Crystal & Symmetry & Functional & Result \\
\hline
TaNbC & P3m1, trigonal & PET-OMat-S (machine-learned potential) & cell volume 42.41 Å³; number of atoms in the cell 3 \\
Sc6WO12 & R-3, rhombohedral & r2SCAN+rVV10 & unit cell volume (hexagonal axes, Z = 3) 640.7 Å³ \\
Hg3ZnSeSTe2 & Amm2, orthorhombic & r2SCAN & unit-cell volume 475.4 Å³; number of atoms in the cell 16 \\
GdTaO4 & P2/c, monoclinic & PBEsol & unit cell volume (12 atoms) 149.5 Å³ \\
Hg3ZnS4 & I-42m & LDA & cell volume (16 atoms) 369.1 Å³; volume per atom 23.07 Å³ \\
YBr & P4/nmm, tetragonal & r2SCAN+rVV10 & unit cell volume 113.7 Å³; number of atoms in the cell 4 \\
InAl2NP2 & Imm2 & r2SCAN & unit cell volume (12 atoms) 219.5 Å³; volume per atom 18.29 Å³ \\
AgC2S2O6F6 & P-1, triclinic & rev-vdW-DF2 & volume of the conventional unit cell 230.5 Å³; number of formula units Z 1; volume per atom 13.56 Å³ \\